Computed values

orthorhombic NiYP (#62) | DFT-PBE | mass density: 6.10 g/cc | cohesive energy (E_coh): 5.28 eV per atom | density of states at the Fermi energy: 0.16 per eV per atom
trigonal potassium ferrite (KFeO2) (#154) | r2SCAN+U | mass density: 3.31 g/cc | E_hull (compound itself excluded from the hull): 41 meV per atom
Mn2Be2Al (I4/mmm) | DFT-r2SCAN | mass density: 4.16 g/cc | E_hull (compound itself excluded from the hull): 425 meV per atom | cohesive energy (E_coh): 3.38 eV per atom | density of states at the Fermi energy: 0.38 per eV per atom
tetragonal AuMn2KP2 (#107) | r2SCAN+rVV10 | mass density: 5.23 g/cc | E_hull (compound itself excluded from the hull): 2 meV per atom | cohesive energy (E_coh): 3.70 eV per atom
monoclinic Sb6O13 (#8), spin polarisation off | DFT-r2SCAN | mass density: 5.56 g/cc | cohesive energy (E_coh): 4.18 eV per atom
jervisite (ScNaSi2O6) | DFT-r2SCAN | mass density: 3.21 g/cc | E_hull (compound itself excluded from the hull): -36 meV per atom | cohesive energy (E_coh): 6.31 eV per atom
Ce2SbON (I-4m2) | DFT-r2SCAN | mass density: 7.14 g/cc | E_hull (compound itself excluded from the hull): -14 meV per atom | cohesive energy (E_coh): 5.85 eV per atom
rhombohedral nickel trifluoride (#167) | DFT-r2SCAN | mass density: 4.51 g/cc | E_hull (compound itself excluded from the hull): 10 meV per atom | cohesive energy (E_coh): 3.76 eV per atom | density of states at the Fermi energy: 0.15 per eV per atom
ZrTiSiGe (Pm) | DFT-r2SCAN | mass density: 5.923 g/cc | ⟨dNN⟩: 2.583 Å | cell length a: 5.219 Å | lattice parameter b: 3.763 Å | unit-cell parameter c: 6.847 Å | β (conventional cell): 90.24 deg
AuInO2 (P63/mmc) | DFT-r2SCAN | mass density: 9.67 g/cc | E_hull (compound itself excluded from the hull): 9 meV per atom
GePoO4 (I41/a) | DFT-r2SCAN | mass density: 8.10 g/cc | cohesive energy (E_coh): 4.35 eV per atom
orthorhombic AlMnRbF6 (#74) | r2SCAN+U | mass density: 3.55 g/cc
trigonal Al3La6LiSe14 (#143) | DFT-r2SCAN | mass density: 5.40 g/cc | E_hull (compound itself excluded from the hull): -2 meV per atom | cohesive energy (E_coh): 4.88 eV per atom
BaZr2Se4 (P21/m) | r2SCAN+rVV10 | mass density: 5.39 g/cc | E_hull (compound itself excluded from the hull): 60 meV per atom | cohesive energy (E_coh): 5.37 eV per atom | density of states at the Fermi energy: 0.49 per eV per atom
hexagonal CoRe4Hf9 (#194) | DFT-r2SCAN | mass density: 15.01 g/cc | E_hull (compound itself excluded from the hull): -54 meV per atom | cohesive energy (E_coh): 6.93 eV per atom | density of states at the Fermi energy: 0.64 per eV per atom
orthorhombic CoBrCl (#17) | r2SCAN+rVV10 | mass density: 3.77 g/cc | E_hull (compound itself excluded from the hull): 46 meV per atom | cohesive energy (E_coh): 3.40 eV per atom